Simulation summary

crystal  space group  method  result
Li2CePaSe4  P2/m  DFT-r2SCAN  ħω_p 0.76 eV; v_F,rms 1.52 ×10⁵ m/s; electrical resistivity times electron MFP 146 ×10⁻¹⁶ Ω m²; plasma frequency along the direction where it is lowest 0.68 eV; ħω_p (max) 0.80 eV; electrical resistivity times electron mean free path (ρ·λ) for transport along the best axis 123 ×10⁻¹⁶ Ω m²
Y5Au4Al  P4/mmm  DFT-r2SCAN  ħω_p 4.19 eV; v_F,rms 5.41 ×10⁵ m/s; electrical resistivity times electron MFP 16.1 ×10⁻¹⁶ Ω m²; plasma frequency along the direction where it is lowest 3.33 eV; ħω_p (max) 4.56 eV; electrical resistivity times electron mean free path (ρ·λ) for transport along the best axis 14.2 ×10⁻¹⁶ Ω m²
LaHgTc2O8  P-3m1  r2SCAN+rVV10  ħω_p 1.09 eV; v_F,rms 1.52 ×10⁵ m/s; electrical resistivity times electron MFP 67.0 ×10⁻¹⁶ Ω m²; plasma frequency along the direction where it is lowest 0.71 eV; ħω_p (max) 1.24 eV; electrical resistivity times electron mean free path (ρ·λ) for transport along the best axis 55.6 ×10⁻¹⁶ Ω m²
SrZn2Ge2  I4/mmm  DFT-r2SCAN  ħω_p 6.84 eV; v_F,rms 11.2 ×10⁵ m/s; electrical resistivity times electron MFP 12.5 ×10⁻¹⁶ Ω m²; plasma frequency along the direction where it is lowest 4.42 eV; ħω_p (max) 7.77 eV; electrical resistivity times electron mean free path (ρ·λ) for transport along the best axis 10.2 ×10⁻¹⁶ Ω m²
Ti4CoNi3  Pmma  DFT-r2SCAN  ħω_p 3.37 eV; v_F,rms 2.56 ×10⁵ m/s; electrical resistivity times electron MFP 12.2 ×10⁻¹⁶ Ω m²; plasma frequency along the direction where it is lowest 3.06 eV; ħω_p (max) 3.90 eV; electrical resistivity times electron mean free path (ρ·λ) for transport along the best axis 9.21 ×10⁻¹⁶ Ω m²
FeIr2Pt  I-4m2  DFT-r2SCAN  ħω_p 4.12 eV; v_F,rms 3.82 ×10⁵ m/s; electrical resistivity times electron MFP 13.0 ×10⁻¹⁶ Ω m²; plasma frequency along the direction where it is lowest 4.01 eV; ħω_p (max) 4.17 eV; electrical resistivity times electron mean free path (ρ·λ) for transport along the best axis 11.8 ×10⁻¹⁶ Ω m²
La2PtGe3  Fmmm  DFT-r2SCAN  ħω_p 2.86 eV; v_F,rms 3.72 ×10⁵ m/s; electrical resistivity times electron MFP 23.6 ×10⁻¹⁶ Ω m²; plasma frequency along the direction where it is lowest 2.68 eV; ħω_p (max) 2.98 eV; electrical resistivity times electron mean free path (ρ·λ) for transport along the best axis 21.7 ×10⁻¹⁶ Ω m²
Ba2MnScO6  Fm-3m  r2SCAN+U  ħω_p 2.01 eV; v_F,rms 2.30 ×10⁵ m/s; electrical resistivity times electron MFP 29.0 ×10⁻¹⁶ Ω m²; spin polarization of the current -100 %
Sc3VNi12  P4/mmm  DFT-r2SCAN  ħω_p 2.60 eV; v_F,rms 2.62 ×10⁵ m/s; electrical resistivity times electron MFP 25.7 ×10⁻¹⁶ Ω m²; plasma frequency along the direction where it is lowest 2.07 eV; ħω_p (max) 2.83 eV; electrical resistivity times electron mean free path (ρ·λ) for transport along the best axis 21.8 ×10⁻¹⁶ Ω m²
Y6SbAs3P2  C2/m  DFT-r2SCAN  ħω_p 1.71 eV; v_F,rms 5.67 ×10⁵ m/s; electrical resistivity times electron MFP 97.9 ×10⁻¹⁶ Ω m²; plasma frequency along the direction where it is lowest 1.64 eV; ħω_p (max) 1.82 eV; electrical resistivity times electron mean free path (ρ·λ) for transport along the best axis 84.7 ×10⁻¹⁶ Ω m²
YZnGe2  I4/mmm  DFT-r2SCAN  ħω_p 4.51 eV; v_F,rms 7.21 ×10⁵ m/s; electrical resistivity times electron MFP 19.1 ×10⁻¹⁶ Ω m²; plasma frequency along the direction where it is lowest 3.59 eV; ħω_p (max) 4.91 eV; electrical resistivity times electron mean free path (ρ·λ) for transport along the best axis 17.2 ×10⁻¹⁶ Ω m²
Ba4MnTa3O12  Im-3m  r2SCAN+U  ħω_p 1.95 eV; v_F,rms 3.53 ×10⁵ m/s; electrical resistivity times electron MFP 46.6 ×10⁻¹⁶ Ω m²; spin polarization of the current -100 %